Calculated properties

Within DFT-r2SCAN, tetragonal diruthenium trisilicide is found to have a formation energy per atom of -0.60 eV atom⁻¹.

tetragonal CsMnSe2 (space group I-4m2) was studied in BEEF-vdW, where its formation energy per atom equals -0.76 eV atom⁻¹.

Within r²SCAN+U, TlUCl4 (space group C2/c) is found to have a formation energy per atom of -1.85 eV atom⁻¹.

Hf3Nb3Ge2Si (space group P-62m) was studied in DFT (LDA), where its formation energy per atom equals -0.54 eV atom⁻¹.

Within DFT-r2SCAN, hexagonal Zr2Cr30P19 (space group P-6) is found to have a formation energy per atom of -0.49 eV atom⁻¹.

Within DFT-r2SCAN, ZrTiCu2 (space group Fm-3m) is found to have a formation energy per atom of -0.10 eV atom⁻¹.

Within DFT-r2SCAN, Ta16B15 (space group Cmcm) is found to have a formation energy per atom of -0.86 eV atom⁻¹.

Within DFT-PBEsol, tetragonal BaScZn (space group P4/mmm) is found to have a formation energy per atom of 0.02 eV atom⁻¹.

rock-salt VC (space group Fm-3m) was studied in DFT-r2SCAN, where its formation energy per atom equals -0.53 eV atom⁻¹. In experiments on it, the formation enthalpy is -100.9 kJ/mol (298 K).

trigonal BaCdNiF6 (space group P-31c) was studied in r²SCAN+U, where its formation energy per atom equals -2.97 eV atom⁻¹.

Within DFT-r2SCAN, hexagonal Hf3N (space group P6_322) is found to have a formation energy per atom of -1.05 eV atom⁻¹.

Within r²SCAN+rVV10, monoclinic BaAs3 (space group P2_1/c) is found to have a formation energy per atom of -0.77 eV atom⁻¹.

Within r²SCAN+rVV10, monoclinic C14H11NO3 (space group P2_1) is found to have a formation energy per atom of -0.05 eV atom⁻¹.

Within DFT-r2SCAN, W2Co3Si Laves phase is found to have a formation energy per atom of -0.17 eV atom⁻¹.

cubic Cu3CrS4 (space group P-43m) was studied in DFT-r2SCAN, where its formation energy per atom equals -0.50 eV atom⁻¹.

Within r²SCAN+D4, rhombohedral Ir2Si3Te3 (space group R-3) is found to have a formation energy per atom of -0.45 eV atom⁻¹.